DFT results

Q: What does r²SCAN give for NiAs-type ZrTe?
A: The cell volume is 96.44 Å³ and the number of formula units Z is 2.

Task: estimate the PET-OMAD-S (machine-learned potential) result for monoclinic BaSrNBr in P2/m.
Answer: cell volume (8 atoms) 211.0 Å³

Task: estimate the OFR2 result for tetragonal MoNiCu in I4mm.
Answer: cell volume (Z = 2) 74.10 Å³ and volume per atom 12.35 Å³

Task: estimate the vdW-DF-cx result for orthorhombic VRuO4 in Cmmm.
Answer: cell volume 120.0 Å³ and number of formula units Z 2

Task: estimate the r²SCAN result for SrNbNO2 in Ima2.
Answer: cell volume (Z = 4) 263.5 Å³

Q: What does PBE give for tetragonal LaOs2B2C in I4/mmm?
A: The cell volume is 159.6 Å³ and the number of formula units Z is 2.

Q: What does LDA give for rhombohedral ordered Sr0.5Ca0.5O in R-3m?
A: The cell volume (hexagonal axes, 12 atoms) is 176.6 Å³.

Q: What does PET-OMAD-S+D3(BJ) (machine-learned potential) give for CuGaBr4 in I-4?
A: The cell volume is 309.5 Å³ and the number of atoms in the cell is 12.

Q: What does r²SCAN give for monoclinic Hf2GePtS8 in C2/m?
A: The cell volume is 516.4 Å³, the number of formula units Z is 2 and the volume per atom is 21.52 Å³.

Task: estimate the SCAN result for cubic WMnNiAl in F-43m.
Answer: cell volume (Z = 4) 198.7 Å³

Task: estimate the r²SCAN result for hexagonal Cu3P.
Answer: cell volume 295.0 Å³, number of atoms in the cell 24 and volume per atom 12.29 Å³

Q: What does PET-OMAD-S (machine-learned potential) give for cubic WO3 in Pm-3m?
A: The cell volume is 55.12 Å³ and the number of atoms in the cell is 4.

Task: estimate the r²SCAN+D3(BJ) result for C3H5AuClN in P21/m.
Answer: cell volume (Z = 2) 264.6 Å³ and volume per atom 12.03 Å³

Q: What does r²SCAN+rVV10 give for orthorhombic Ca5P3 in Cmcm?
A: The cell volume (Z = 4) is 1054 Å³.

Task: estimate the r²SCAN result for cubic Ir3CuBe4 in Im-3m.
Answer: cell volume (Z = 2) 168.8 Å³

Task: estimate the PET-OMat-S (machine-learned potential) result for Sc2PdNi3Al2 in P3m1.
Answer: cell volume (8 atoms) 122.2 Å³